DFT results

Calculations on Cu/BAs (110) with r²SCAN with HSE06 band edges (remark: this method failed a lab check: a barrier's change between two contacts on one III–V crystal; this method failed a lab check: a barrier's change between two nitrides or other such compounds on Si or Ge) yield a barrier height Φ$_{Bn}$ of 1.46 eV and a barrier height Φ$_{Bp}$ of 0.30 eV.
Calculations on a film of Cu$_{3}$Au (111) on wurtzite-type ZnO (10−10) with r²SCAN+rVV10 with HSE06 band edges yield a barrier height Φ$_{Bn}$ of 0.347 eV.
Calculations on Pm-3m YPt3(111) on Fm-3m LiI(100) with r²SCAN+rVV10 with HSE06 band edges (remark: this method failed a lab check: a barrier's change between two metals on one substrate) yield a barrier height Φ$_{Bn}$ of 2.71 eV and a barrier height Φ$_{Bp}$ of 2.26 eV.
Calculations on Al_Si substitutional impurity at the PdSi(001)∥Si(111) interface (1.3×10¹⁴ per cm²) with DFT (r2SCAN) (remark: an idealized interface; this method failed its lab check) yield an electron injection barrier at the contact of 0.56 eV and a φ$_{B}$,p of 0.22 eV.
Calculations on an a-La$_{2}$Si$_{2}$O$_{7}$/GaN gate stack with r²SCAN with hybrid band edges (remark: a learned potential made the glass; this method failed a lab check: barrier for electrons) yield a CBM of La$_{2}$Si$_{2}$O$_{7}$ relative to GaN of 2.63 eV.
With r²SCAN with hybrid band edges, we obtain for an a-Al$_{2}$Ba$_{2}$O$_{5}$/GaN gate stack (remark: a learned potential made the glass; this method failed a lab check: barrier for electrons) a CBM of Al$_{2}$Ba$_{2}$O$_{5}$ relative to GaN of 1.705 eV.
Calculations on Sn/Si (100) with r²SCAN with HSE06 band edges yield a barrier height Φ$_{Bn}$ of 0.66 eV and a barrier height Φ$_{Bp}$ of 0.46 eV. In the lab, Sn on Si shows a Schottky barrier for electrons of 0.58 eV (100 to 200 K, n-type, polycrystalline contact, (111) and (100) faces, C-V).
With r²SCAN+rVV10 with HSE06 band edges, we obtain for Ta(110) on ZrO2(001) (baddeleyite structure) a barrier height Φ$_{Bn}$ of 1.02 eV.
With r²SCAN+rVV10 with HSE06 band edges, we obtain for the Rh (111)–ML MoSi$_{2}$N$_{4}$ interface (remark: this method failed a lab check: a barrier's change between two contacts, against spectra) a barrier height Φ$_{Bn}$ of 0.771 eV and a barrier height Φ$_{Bp}$ of 1.61 eV.
Calculations on Y$_{3}$Si$_{5}$/InAs (110) with r²SCAN with HSE06 band edges (remark: this method failed a lab check: a barrier's change between two contacts on one III–V crystal; this method failed a lab check: a barrier's change between two nitrides or other such compounds on Si or Ge) yield a barrier height Φ$_{Bn}$ of -0.665 eV and a barrier height Φ$_{Bp}$ of 0.914 eV.
Calculations on Zr$_{5}$Si$_{3}$/InAlP$_{2}$ (110) with r²SCAN with HSE06 band edges (remark: this method failed a lab check: a barrier's change between two contacts on one III–V crystal; this method failed a lab check: a barrier's change between two nitrides or other such compounds on Si or Ge) yield a barrier height Φ$_{Bn}$ of 0.92 eV and a barrier height Φ$_{Bp}$ of 1.32 eV.
With r²SCAN with HSE06 band edges, we obtain for IrSn/3C-SiC (110) (remark: this method failed its lab check) a barrier height Φ$_{Bn}$ of 0.82 eV and a barrier height Φ$_{Bp}$ of 1.40 eV.
With r²SCAN+rVV10 with HSE06 band edges, we obtain for the Fm-3m YH$_{2}$ (111)/Cmcm Al$_{2}$TiO$_{5}$ (010) interface (remark: this method failed a lab check: a barrier's change between two metals on one substrate) a barrier height Φ$_{Bn}$ of 0.436 eV and a barrier height Φ$_{Bp}$ of 4.29 eV.
With r²SCAN+rVV10 with HSE06 band edges, we obtain for the TaSe$_{2}$–ML MoTe$_{2}$ interface (remark: this method failed a lab check: a barrier's change between two contacts, against spectra) a barrier height Φ$_{Bn}$ of 1.35 eV and a barrier height Φ$_{Bp}$ of 0.0255 eV.
With r²SCAN with HSE06 band edges, we obtain for Sn/InAlP$_{2}$ (001) (remark: this method failed a lab check: a barrier's change between two contacts on one III–V crystal; this method failed a lab check: a barrier's change between two nitrides or other such compounds on Si or Ge) a barrier height Φ$_{Bn}$ of 0.831 eV and a barrier height Φ$_{Bp}$ of 1.40 eV.
Calculations on Fm-3m Cu(100) on P2/c ZnWO4(110) with r²SCAN+rVV10 with HSE06 band edges (remark: this method failed a lab check: a barrier's change between two metals on one substrate) yield a barrier height Φ$_{Bn}$ of 0.80 eV and a barrier height Φ$_{Bp}$ of 3.55 eV.
Calculations on W$_{5}$Si$_{3}$/Si (111), with Mo segregated at the interface with r²SCAN with HSE06 band edges (remark: this method failed its lab check) yield a barrier height Φ$_{Bn}$ of 0.42 eV and a barrier height Φ$_{Bp}$ of 0.70 eV.
With r²SCAN with HSE06 band edges, we obtain for VAu$_{2}$/4H-SiC (000-1) (remark: this method failed its lab check) a barrier height Φ$_{Bn}$ of 0.87 eV and a barrier height Φ$_{Bp}$ of 2.27 eV.
With r²SCAN+rVV10 with HSE06 band edges, we obtain for P63/mmc Ta2AlC(0001) on F-43m BAs(110) (remark: this method failed a lab check: a barrier's change between two metals on one substrate) a barrier height Φ$_{Bn}$ of 1.12 eV and a barrier height Φ$_{Bp}$ of 0.632 eV.
Calculations on the P6$_{3}$/mmc Zr (10-10)/P-3m1 BaMg$_{2}$As$_{2}$ (10-11) interface, lattice match 3 with r²SCAN+rVV10 with HSE06 band edges (remark: this method failed a lab check: a barrier's change between two metals on one substrate) yield a barrier height Φ$_{Bn}$ of 0.133 eV and a barrier height Φ$_{Bp}$ of 1.44 eV.
With r²SCAN+rVV10 with HSE06 band edges, we obtain for the Fm-3m Cu (100)/Fd-3m Lu$_{2}$Ti$_{2}$O$_{7}$ (100) interface (remark: this method failed a lab check: a barrier's change between two metals on one substrate) a barrier height Φ$_{Bn}$ of 1.34 eV and a barrier height Φ$_{Bp}$ of 2.93 eV.
With r²SCAN+rVV10 with HSE06 band edges, we obtain for the P6$_{3}$/mmc Be (0001)/P4$_{2}$/mnm GeO$_{2}$ (100) interface (remark: this method failed a lab check: a barrier's change between two metals on one substrate) a barrier height Φ$_{Bn}$ of -0.158 eV and a barrier height Φ$_{Bp}$ of 3.91 eV.
Calculations on the Cmcm ScGe$_{2}$ (021)/I-42d AgGaS$_{2}$ (101) interface with r²SCAN+rVV10 with HSE06 band edges (remark: this method failed a lab check: a barrier's change between two metals on one substrate) yield a barrier height Φ$_{Bn}$ of 0.901 eV and a barrier height Φ$_{Bp}$ of 1.37 eV.
With r²SCAN+rVV10 with HSE06 band edges, we obtain for the Pb (111)–ML Sb$_{2}$Te$_{3}$ interface (remark: this method failed a lab check: a barrier's change between two contacts, against spectra) a barrier height Φ$_{Bn}$ of -0.241 eV and a barrier height Φ$_{Bp}$ of 0.975 eV.
With r²SCAN with HSE06 band edges, we obtain for Ir/CdSe (0001) (remark: this method failed a lab check: a barrier's change between two contacts on one III–V crystal; this method failed a lab check: a barrier's change between two nitrides or other such compounds on Si or Ge) a barrier height Φ$_{Bn}$ of 0.11 eV and a barrier height Φ$_{Bp}$ of 1.30 eV.
Calculations on NiAs2 on AlGaN2(10-10) with r²SCAN with HSE06 band edges (remark: this method failed its lab check) yield a barrier height Φ$_{Bn}$ of 1.47 eV and a barrier height Φ$_{Bp}$ of 2.71 eV.
With r²SCAN+rVV10 with HSE06 band edges, we obtain for Fm-3m Ag(110) on Pm-3m Ca3SnO(110) (remark: this method failed a lab check: a barrier's change between two metals on one substrate) a barrier height Φ$_{Bn}$ of 0.708 eV and a barrier height Φ$_{Bp}$ of -0.468 eV.
With r²SCAN+rVV10 with HSE06 band edges, we obtain for Pm-3m LuPd(100) on P21/c Ba3As14(011) (remark: this method failed a lab check: a barrier's change between two metals on one substrate) a barrier height Φ$_{Bn}$ of 0.96 eV and a barrier height Φ$_{Bp}$ of 0.79 eV.
With r²SCAN with HSE06 band edges, we obtain for ZrRh$_{3}$/GaAs (100) (remark: this method failed its lab check) a barrier height Φ$_{Bn}$ of 0.58 eV and a barrier height Φ$_{Bp}$ of 0.65 eV.
With r²SCAN+rVV10 with HSE06 band edges, we obtain for the P6$_{3}$/mmc Zr$_{2}$InN (0001)/Pnnm InS (010) interface (remark: this method failed a lab check: a barrier's change between two metals on one substrate) a barrier height Φ$_{Bn}$ of 0.780 eV and a barrier height Φ$_{Bp}$ of 1.11 eV.
With r²SCAN with HSE06 band edges, we obtain for ZrN/SiGe (100) (remark: this method failed its lab check) a barrier height Φ$_{Bn}$ of 0.69 eV and a barrier height Φ$_{Bp}$ of 0.35 eV.
With r²SCAN with hybrid band edges, we obtain for an a-Si$_{0.8}$La$_{0.2}$O$_{1.16}$N$_{0.5}$/Si gate stack (remark: a learned potential made the glass; this method failed its lab check) a CBM of Si$_{0.8}$La$_{0.2}$O$_{1.16}$N$_{0.5}$ relative to Si of 1.963 eV and a VBM of Si relative to Si$_{0.8}$La$_{0.2}$O$_{1.16}$N$_{0.5}$ of 2.996 eV.